We ran r2SCAN+U+rVV10 on CrBr2Cl (C2/m) and found that its formation energy relative to the convex hull is 5 meV/atom and its ρ_calc is 4.02 g/cc. When Mg3PtIn3Ge2 (P-62m) is calculated with r2SCAN, the colour parameter L* is 82, the a* (CIELAB colour) is 4, the b* (CIELAB color) is -2 and the CIE 1976 a,b chroma is 4. When CaMnF6 (R-3) (-1.5% axial strain in the [0001] direction) is calculated with r2SCAN, the magnetic moment is 0.4 Bohr magnetons per atom. We ran r2SCAN+rVV10 on a cubic TbAs(100)/tetragonal ZnF2(100) stack (remark: this method failed a lab check: work of separation) and found that its interface separation energy is 1.12 J m⁻². When ordered Rb0.5K0.5Si (P23) is calculated with HSE06, the calculated VBM–CBM gap is 1.8 eV. When Li2CuBr4 (C2/m) is calculated with r2SCAN+U, the antiferromagnetic ordering temperature is 14 K, the mean-field ordering temperature is 33 K, the paramagnetic Curie temperature θp is -33 K, the width of the magnon spectrum is 17 meV and the spin-wave velocity vsw (maximum) is 14 km/s. We ran r2SCAN on CuTa2O6 (C2/m) and found that its atomisation energy per atom including spin-orbit effects is 6.48 eV/atom. When AgCuIn2S4 (I-4) is calculated with HSE06 with spin–orbit coupling, the intrinsic Seebeck coefficient along the a axis at 900 K is -487 μV/K and the c-axis Seebeck coefficient αc (undoped, T = 900 K) is -476 μV/K.